DFT (PBEsol) predicts that Mg5Zn4 (I4/mmm) has a volume of the unit cell of 321.4 Å³, a number of formula units Z of 2 and a volume per atom of 17.86 Å³.
DFT-LDA predicts that WSTe (P-6m2) has a volume of the unit cell of 122.2 Å³ and a number of formula units Z of 2.
DFT (PBE) predicts that indium fluoride (R-3c) has a volume of the unit cell (hexagonal axes, Z = 6) of 394.1 Å³ and a volume per atom of 16.42 Å³.
r2SCAN meta-GGA gives YPd2Sn (Pna21) a volume of the unit cell of 329.0 Å³, a number of formula units Z of 4 and a volume per atom of 20.56 Å³.
DFT (PBEsol) gives YSc4In2N7 (R3m) a volume of the unit cell (hexagonal axes, Z = 3) of 504.8 Å³.
DFT (PBEsol) predicts that LiSb3O4Cl2 (Amm2) has a volume of the unit cell of 323.0 Å³ and a number of formula units Z of 2.
PET-OMat-S (machine-learned potential) predicts that Pt2AgB (P21/m) has a volume of the unit cell (8 atoms) of 113.1 Å³.
r2SCAN meta-GGA gives CaMg4Pb2Ge (P4/mmm) a volume of the unit cell (Z = 1) of 205.4 Å³ and a volume per atom of 25.68 Å³.
r2SCAN meta-GGA predicts that Pd2NiGe4 (C2/m) has a volume of the unit cell (14 atoms) of 229.7 Å³.
r2SCAN meta-GGA gives MgLi2SiSe4 (Pmn21) a volume of the unit cell (Z = 2) of 378.0 Å³ and a volume per atom of 23.62 Å³.
DFT (PBEsol) predicts that BaAsF (C2/m) has a volume of the unit cell (Z = 4) of 285.8 Å³ and a volume per atom of 23.82 Å³.
MACE-MPA-0+D3(BJ) (machine-learned potential) predicts that 3R-cuprous aluminate has a volume of the unit cell (hexagonal axes) of 120.8 Å³, a number of atoms in the cell of 12 and a volume per atom of 10.07 Å³.
r2SCAN meta-GGA predicts that CeYN2 (R-3m) has a volume of the unit cell (hexagonal axes) of 371.8 Å³ and a number of atoms in the cell of 24.
r2SCAN meta-GGA gives Ag3VSe4 (P-43m) a volume of the unit cell of 234.5 Å³ and a number of formula units Z of 1.
rev-vdW-DF2 gives Na2HfI6 (R-3) a volume of the unit cell (hexagonal axes) of 1029 Å³ and a number of atoms in the cell of 27.
r2SCAN meta-GGA predicts that Y6FeIn2 (P-62m) has a volume of the unit cell of 253.0 Å³ and a number of formula units Z of 1.
r2SCAN meta-GGA gives RbNa2SbSeS3 (Cm) a volume of the unit cell of 464.7 Å³ and a number of formula units Z of 2.
HSE06 hybrid DFT gives Cd2Ge2As3P (C2) a volume of the unit cell of 393.3 Å³ and a number of formula units Z of 2.
DFT (PBEsol) predicts that Pd3Cu2 (I4/mmm) has a volume of the unit cell (10 atoms) of 133.2 Å³.
MACE-MPA-0 (machine-learned potential) predicts that scheelite-type gadolinium arsenate has a volume of the unit cell (24 atoms) of 299.9 Å³.
DFT (PBEsol) gives CaSn2Te3 (Immm) a volume of the unit cell (Z = 2) of 377.3 Å³.
MACE-MPA-0 (machine-learned potential) predicts that Be2C3 (Pnnm) (remark: doubtful: it relaxed to a cell whose proportions differ from the given one's by over 8%) has a volume of the unit cell (10 atoms) of 82.19 Å³.
DFT (PBE) predicts that TiNb4C2N3 (R3m) has a volume of the unit cell (hexagonal axes, Z = 3) of 326.9 Å³.
PET-OMat-S (machine-learned potential) predicts that PbSi2C2Sn (P3m1) has a volume of the unit cell of 102.8 Å³ and a number of atoms in the cell of 6.